DFT results

crystal	space group	case	method	remark	result
BiO4Te	C2/c	-	DFT (r2SCAN)	-	5p orbital population per Te atom (occupied states) 1.4; occupied Te 5p band center relative to the Fermi level -7.30 eV; 2p orbital population per O atom (occupied states) 4.8; occupied O 2p band center relative to the Fermi level -4.59 eV
CaGdNO	P4/mmm	-	DFT (r2SCAN)	-	hole effective density of states (Nv) at room temperature 6.3e+18 cm^-3; VB1–VB2 splitting in the spin channel of the VBM 0.00 eV; ΔE to VB top of opposite spin 0.80 eV
NiPdRhSc	Pmmm	-	DFT (r2SCAN)	-	small-sphere absorption in water over the 400–700 nm range 10 μm²/μm³; small-sphere absorption in water over the 700–1350 nm range 5.7 μm²/μm³
C3H4F3NO	P21/c	-	r2SCAN+rVV10 shifted to the HSE06 gap	-	direct-transition absorption onset at α = 1 × 10⁴ cm⁻¹ 6.74 eV; computed E_onset − Eg 0.00 eV; direct-transition absorption onset at α = 10 × 10⁴ cm⁻¹ 6.77 eV; α_dir(589 nm) 0.00 per μm; ideal solar cell efficiency for a 0.5 μm thick absorber with direct absorption only 0.0 %
Sc2FeAl8	P4/mmm	-	DFT (r2SCAN)	-	magnetic transition temperature (MFA) 707 K; Curie–Weiss temperature -364 K; energy span of the magnon dispersion 365 meV
C2Cr2MoW	Pm	-	rMS-RPBEl	-	computed Eg 0.00 eV
rutile NiO2	-	-	hybrid DFT (HSE06)	doubtful: it includes the strain energy of another functional's geometry	formation energy per atom -0.52 eV/atom
MoIr3	P63/mmc	-	DFT (r2SCAN)	-	B0 366 GPa
CaClHS	C2/m	-	r2SCAN+rVV10	-	formation energy per atom -1.69 eV/atom
CuNdOTe	P4/nmm	conduction-band electrons	r2SCAN + SOC	-	thermoelectric power at 900 K and a carrier density of 1e+18 cm⁻³ -752 μV K⁻¹; thermoelectric power at 900 K and a carrier density of 1e+19 cm⁻³ -555 μV K⁻¹; thermoelectric power at 900 K and a carrier density of 1e+20 cm⁻³ -358 μV K⁻¹; thermoelectric power at 900 K and a carrier density of 1e+21 cm⁻³ -168 μV K⁻¹
CaCuMg6O8	P4/mmm	-	r2SCAN+U	-	interband part of Im ε(ω) at a photon energy of 3 eV 0.39; interband part of Im ε(ω) at a photon energy of 5 eV 0.44
AlGeP	P3m1	free holes	r2SCAN + SOC	The undoped crystal's own electrons and holes change the coefficient by 10 μV/K or more up to 10¹⁸ per cm³ at 900 K, and the second set's often at heavier doping and lower temperature too. Those values hang on the gap, and on giving electrons and holes the same relaxation time. r2SCAN usually makes a gap too narrow. HSE06 gives these bands a gap of 1.20 eV	largest ratio of power factor to scattering time at room temperature with a thermopower of at least 100 μV/K in magnitude 3.9 ×10¹⁰ W/(m K² s)
Ge2LiN3	Cmc21	-	DFT (r2SCAN)	-	maximum Pockels coefficient r_max 0.75 pm/V; largest EO figure of merit n³r 8.16 pm/V; maximum electro-optic figure of merit n³r/ε (ε along the field) 0.86 pm/V
CuGaLaPt2	I-4m2	-	DFT (r2SCAN)	-	elastic constant C11 153 GPa; elastic constant C12 94.7 GPa; elastic constant C13 123 GPa; elastic constant C33 162 GPa; elastic constant C44 25.8 GPa; elastic constant C66 10.2 GPa
CN2Ti4	R-3m	no spin	r2SCAN+rVV10	-	formation energy per atom -1.54 eV/atom
F3Ga2	C2/m	at 4 GPa	DFT (PBEsol)	doubtful	hole effective mass mh* harmonically averaged over directions 1.892 m_0
Al3Ga2InN6	P3m1	-	PBE0@PBE	-	computed Eg 3.01 eV
Pm-3m LaMg(100) on Fm-3m BaS(100)	-	-	r2SCAN+rVV10	this method failed a lab check: work of separation	work of separation (WoS) 0.73 J m⁻²
Ga2AlN2P	Imm2	-	r2SCAN0	-	computed Eg 1.99 eV
chalcopyrite GeP2Zn	-	substitutional Sb on the Ge site	r2SCAN with HSE06 band edges	-	0–0 transition energy for hole capture starting from charge state 0 1.43 eV; reorganization energy for hole capture by the q = 0 defect 0.32 eV; average phonon energy for hole capture in charge state 0 30 meV; lower bound on the HR factor for hole capture at charge 0 10.5; classical activation barrier to radiationless hole capture at a centre of charge 0 0.97 eV; peak photon energy emitted if hole capture by the 0 charge state is radiative 1.11 eV
F2H5InN2	P21/c	free holes	HSE06 + SOC	-	(S²σ/τ)_max at room temperature 11 ×10¹⁰ W/(m K² s); (S²σ/τ)_max at T = 600 K 16 ×10¹⁰ W/(m K² s); (S²σ/τ)_max at T = 900 K 16 ×10¹⁰ W/(m K² s)
AsCl6CsPb	P312	-	r2SCAN+rVV10	-	energy offset between the first and second valence bands 0.13 eV
Mo3Ta2V2	C2/m	-	SCAN+rVV10	doubtful: the cell isn't fully relaxed	computed Eg 0.00 eV
AlN2Ti2V	Imm2	-	r2SCAN+SOC	doubtful: the average over energy may be far from the value at the Fermi level itself, and can even change the other way	density of states within about 0.2 eV of the Fermi energy 0.596 states/eV per atom
orthorhombic CrO4V	Cmcm	-	hybrid DFT (HSE06)	-	magnetic moment 0.00 μB/atom
wurtzite GaN	P63mc	substitutional Li on the Ga site next to substitutional S on the N site	hybrid DFT (HSE06)	-	(+1/0) level relative to the valence band maximum 0.35 eV; donor ionization energy (+1/0) 2.85 eV; acceptor ionization energy (0/−1) 0.79 eV; (0/−1) level's depth below the conduction band minimum 2.41 eV
Zr2Ta	C2/m	-	DFT (r2SCAN)	-	reflectance (λ = 450 nm) 52 %; reflectance (λ = 550 nm) 55 %; reflectance (λ = 633 nm) 58 %; reflectance (λ = 650 nm) 59 %
GeIr2Ni2Si	P4mm	-	DFT (PBEsol)	-	frequency of the lowest Γ-point optical mode (negative values denote imaginary frequencies) 75.92 cm-1
Ge2Ni2Y	I4/mmm	-	DFT (r2SCAN)	-	reflectance (λ = 450 nm) 40 %; reflectance (λ = 550 nm) 39 %; reflectance (λ = 633 nm) 40 %; reflectance (λ = 650 nm) 42 %
F8KRb2Sn	P2/m	-	r2SCAN + SOC	-	magnetocrystalline anisotropy energy per unit volume 0.011 MJ/m³; magnetocrystalline anisotropy energy 0.0079 meV per magnetic atom
As2Ni2Sr(001)	I4/mmm	top layer a half-occupied layer of Sr, then As	DFT (r2SCAN)	-	E_surf 0.86 J m⁻²
F2OTe	P21	free holes	r2SCAN + SOC	-	(S²σ/τ)_max at room temperature 7.6 ×10¹⁰ W/(m K² s); (S²σ/τ)_max at T = 600 K 12 ×10¹⁰ W/(m K² s); (S²σ/τ)_max at T = 900 K 14 ×10¹⁰ W/(m K² s)